According to DFT (r2SCAN), HfTiZnC in R3m has a states at the Fermi level of 0.50 per eV per atom. At the DFT (r2SCAN) level, Mg3NbRh4 in No. 139 shows a states at the Fermi level of 0.29 per eV per atom. According to DFT (r2SCAN), Ba2CuIn7 in No. 115 has a states at the Fermi level of 0.31 per eV per atom. According to DFT (r2SCAN), CoCu2Al8 in No. 12 has a states at the Fermi level of 0.24 per eV per atom. According to DFT (r2SCAN), Ba2Zn5Sn3 in Ibam has a states at the Fermi level of 0.33 per eV per atom. According to DFT (r2SCAN), MgNi4In in No. 216 has a states at the Fermi level of 0.89 per eV per atom. According to DFT (r2SCAN), SrPd5 in No. 191 has a states at the Fermi level of 0.87 per eV per atom. According to DFT (r2SCAN), LuNi2SiH in No. 63 has a states at the Fermi level of 0.28 per eV per atom.